InSb2S4Cl (C2/m) | r²SCAN+rVV10 shifted to the HSE06 gap | calculated onset above band gap 0.08 eV | onset of direct absorption at 10 per μm 2.73 eV | direct absorption at 589 nm 0.00 per μm | efficiency of an ideal solar cell 0.5 μm thick by direct absorption 16.1 %
CeFeI6 (P-31m) | r²SCAN+U+rVV10 shifted to the HSE06 gap | calculated onset above band gap 0.22 eV | onset of direct absorption at 10 per μm 2.06 eV | direct absorption at 589 nm 13 per μm | efficiency of an ideal solar cell 0.5 μm thick by direct absorption 23.7 %
AgFe2Cl6 (C2) | r²SCAN+U+rVV10 shifted to the HSE06 gap | calculated onset above band gap 0.37 eV | onset of direct absorption at 10 per μm 2.44 eV | direct absorption at 589 nm 1.7 per μm | efficiency of an ideal solar cell 0.5 μm thick by direct absorption 16.3 %
Sc2TeS2 (Immm) | r²SCAN+rVV10 shifted to the HSE06 gap | calculated onset above band gap 0.59 eV | onset of direct absorption at 10 per μm 2.27 eV | direct absorption at 589 nm 0.63 per μm | efficiency of an ideal solar cell 0.5 μm thick by direct absorption 13.6 %
NaCd2InTe4 (I-42m) | r²SCAN+rVV10 shifted to the HSE06 gap | calculated onset above band gap 0.11 eV | onset of direct absorption at 10 per μm 2.75 eV | direct absorption at 589 nm 3.7 per μm | efficiency of an ideal solar cell 0.5 μm thick by direct absorption 24.5 %
BaBiAuTe3 (P21/m) | r²SCAN+rVV10 shifted to the HSE06 gap | calculated onset above band gap 0.56 eV | onset of direct absorption at 10 per μm 2.07 eV | direct absorption at 589 nm 11 per μm | efficiency of an ideal solar cell 0.5 μm thick by direct absorption 20.3 %
Tm2CBrCl (P3m1) | r²SCAN+rVV10 shifted to the HSE06 gap (remark: 4f levels left out) | calculated onset above band gap 0.13 eV | onset of direct absorption at 10 per μm 1.77 eV | direct absorption at 589 nm 20 per μm | efficiency of an ideal solar cell 0.5 μm thick by direct absorption 25.8 %
Ca3MgSn2 (Ibam) | r²SCAN shifted to the HSE06 gap | calculated onset above band gap 0.34 eV | onset of direct absorption at 10 per μm 1.31 eV | direct absorption at 589 nm 67 per μm | efficiency of an ideal solar cell 0.5 μm thick by direct absorption 12.0 %
CaPb2SnS4 (P2/m) | r²SCAN+rVV10 shifted to the HSE06 gap | calculated onset above band gap 0.24 eV | onset of direct absorption at 10 per μm 1.75 eV | direct absorption at 589 nm 22 per μm | efficiency of an ideal solar cell 0.5 μm thick by direct absorption 9.7 %
RbMgBi (P4/nmm) | r²SCAN+rVV10 shifted to the HSE06 gap | calculated onset above band gap 0.14 eV | onset of direct absorption at 10 per μm 2.26 eV | direct absorption at 589 nm 7.5 per μm | efficiency of an ideal solar cell 0.5 μm thick by direct absorption 26.0 %
Ca13Nb3Si8O36 (P1) | r²SCAN shifted to the HSE06 gap | calculated onset above band gap 0.01 eV | onset of direct absorption at 10 per μm 6.21 eV | direct absorption at 589 nm 0.77 per μm | efficiency of an ideal solar cell 0.5 μm thick by direct absorption 4.2 %
Sn3Se2I2 (C2/m) | r²SCAN+rVV10 shifted to the HSE06 gap | calculated onset above band gap 0.14 eV | onset of direct absorption at 10 per μm 1.73 eV | direct absorption at 589 nm 23 per μm | efficiency of an ideal solar cell 0.5 μm thick by direct absorption 25.8 %
C15H11Br2CuN2O (P-1) | r²SCAN+rVV10 shifted to the HSE06 gap | calculated onset above band gap 0.08 eV | onset of direct absorption at 10 per μm 2.06 eV | efficiency of an ideal solar cell 0.5 μm thick by direct absorption 19.9 %
PaTeI2 (Cm) | r²SCAN+rVV10 shifted to the HSE06 gap | calculated onset above band gap 0.07 eV | onset of direct absorption at 10 per μm 0.79 eV | direct absorption at 589 nm 18 per μm | efficiency of an ideal solar cell 0.5 μm thick by direct absorption 12.4 %
CdV2O(PO4)2 (Pnma) | r²SCAN+U shifted to the HSE06 gap | calculated onset above band gap 0.13 eV | direct absorption at 589 nm 0.00 per μm | efficiency of an ideal solar cell 0.5 μm thick by direct absorption 7.8 %
LiBiUS4 (Imma) | r²SCAN+rVV10 shifted to the HSE06 gap | calculated onset above band gap 0.20 eV | onset of direct absorption at 10 per μm 3.04 eV | direct absorption at 589 nm 0.00 per μm | efficiency of an ideal solar cell 0.5 μm thick by direct absorption 9.1 %